First-principles data

GGA-PBEsol predicts that CaScAg2 intermetallic (No. 123) has a unit cell volume (Z = 1) of 86.56 Å³.

PET-MAD-S 1.6 (machine-learned potential) gives La2O3 (Pnma) a unit cell volume of 311.9 Å³ and a number of atoms in the cell of 20.

spline MEAM (force field) gives R8 silicon (No. 148) (remark: doubtful: this method may have relaxed the cell to another structure than the given one) a unit cell volume (hexagonal axes) of 408.7 Å³ and a number of atoms in the cell of 24.

MACE-MPA-0 (machine-learned potential) gives ordered Ta0.25Nb0.75N (No. 187) a unit cell volume of 87.32 Å³ and a number of atoms in the cell of 8.

r2SCAN+rVV10 gives OsSbS (No. 61) a unit cell volume (Z = 8) of 437.5 Å³ and a volume per atom of 18.23 Å³.

MACE-MPA-0+D3(BJ) (machine-learned potential) predicts that rubidium palladium selenide (Rb2Pd3Se4) (No. 70) has a unit cell volume (Z = 8) of 1873 Å³.

GGA-PBE predicts that defect chalcopyrite cadmium gallium telluride has a unit cell volume (14 atoms) of 469.1 Å³.

GGA-PBEsol gives Pt3Hg intermetallic (No. 123) a unit cell volume of 64.28 Å³ and a number of formula units Z of 1.

MACE-MPA-0 (machine-learned potential) predicts that HfTa2 intermetallic (No. 227) has a unit cell volume of 479.1 Å³ and a number of formula units Z of 8.

vdW-DF-cx predicts that Te4Bi3AsSe2 (No. 8) has a unit cell volume of 627.1 Å³, a number of formula units Z of 2 and a volume per atom of 31.36 Å³.

PET-OMat-S+D3(BJ) (machine-learned potential) predicts that Sn3SiO8 (No. 12) has a unit cell volume of 267.4 Å³ and a number of formula units Z of 2.

MACE-MPA-0 (machine-learned potential) gives carbon dioxide (No. 122) a unit cell volume of 96.48 Å³, a number of formula units Z of 4 and a volume per atom of 8.040 Å³.

PET-OMat-S (machine-learned potential) gives neodymium nickel silicide (NdNi2Si2) (No. 139) a unit cell volume of 157.6 Å³ and a number of atoms in the cell of 10.

r²SCAN predicts that RbAmO2 (P63/mmc) has a unit cell volume (8 atoms) of 147.3 Å³ and a volume per atom of 18.41 Å³.

MACE-MPA-0 (machine-learned potential) gives calcium cobalt nickel oxide (Ca2CoNiO2) (No. 121) a unit cell volume (Z = 4) of 384.0 Å³.

r²SCAN gives Al2CS (No. 115) a unit cell volume of 60.82 Å³, a number of atoms in the cell of 4 and a volume per atom of 15.21 Å³.

r²SCAN predicts that lanthanum nickel platinum antimonide (La2Ni3PtSb4) (No. 115) has a unit cell volume (Z = 1) of 209.1 Å³.

r²SCAN gives NiCu8 intermetallic (No. 164) a unit cell volume of 101.7 Å³ and a number of formula units Z of 1.

DFT-LDA predicts that In2Ga2NAs3 (No. 160) has a unit cell volume (hexagonal axes) of 527.2 Å³, a number of atoms in the cell of 24 and a volume per atom of 21.97 Å³.

PET-OMat-S (machine-learned potential) gives Ta4CN (P-3) a unit cell volume of 246.9 Å³, a number of atoms in the cell of 18 and a volume per atom of 13.72 Å³.

MACE-MPA-0 (machine-learned potential) gives Sc3MnIn2 intermetallic (No. 123) a unit cell volume of 125.8 Å³ and a number of atoms in the cell of 6.

GGA-PBE predicts that NbCrCSi (P4/mmm) has a unit cell volume of 51.84 Å³ and a number of atoms in the cell of 4.

HSE predicts that rock-salt InAs (Fm-3m) has a unit cell volume (8 atoms) of 183.0 Å³.

PET-MAD-S 1.6 (machine-learned potential) gives Pb4C3Ge (Amm2) a unit cell volume of 353.3 Å³ and a number of formula units Z of 2.